First-principles data

compound	symmetry	functional	result
Li3MnNp3Se8	R-3m	r²SCAN	Js 0.47 T; DOS spin polarization at EF 100 %
Rb₄Cd₄O₂Se₃S	P1	HSE	formation energy per atom -1.1 eV/atom